First-principles data

PBEsol predicts that LiZrRhSi (F-43m) has a lowest optical phonon at the zone centre (negative if imaginary) of 212.3 cm⁻¹, a mean electronic relative permittivity of 17.32, a long-wavelength refractive index (mean over directions) of 4.162 and a birefringence (extraordinary less ordinary index) of 0.000.

r2SCAN gives TiTaWRh (F-43m) a states at Fermi level with spin-orbit coupling of 0.29 per eV per atom and a cohesive energy with spin-orbit coupling of 6.63 eV/atom.

r2SCAN predicts that HfNi4Ga (F-43m) has a unscreened plasma energy of free electrons of 3.22 eV, a lowest plasmon of 16.33 eV, a sunlight absorbed by an opaque piece of 40 %, a daylight through a 10 nm film of 22 % and a mean interband ε2 from 800 to 2500 nm of 45.

r2SCAN predicts that Mg4CdS5 (P3m1) (T = 300 K) has a cubic forces at classical thermal displacements percent of harmonic of 21 and a four phonon percent of heat carrying phonons scattering of 14.

r²SCAN+rVV10 gives Na2HfSnTe4 (P2/m) an energy of formation of -0.87 eV/atom.

r2SCAN gives Ba5Ga2Al3Ge (P-6m2) a field gradient Vzz (Ga) of -2.45 ×10²¹ V/m², a field gradient's asymmetry (Ga) of 0.00, a quadrupole coupling size (Ga) of 10.1 MHz, a highest NQR line (Ga) of 5.06 MHz, a field gradient Vzz (Al) of -1.00 ×10²¹ V/m² and a field gradient's asymmetry (Al) of 0.56.

r²SCAN + SOC predicts that C8H3BrS3 (P21/c) has a valence spin splitting of 0.00 meV, a valence spin splitting coefficient α of 0.00 eV Å, a conduction spin splitting of 0.00 meV and a conduction spin splitting coefficient α of 0.00 eV Å.

HISS+SOC predicts that Pd6AuPt (P4/mmm) has a volume of 15.2 Å³/atom.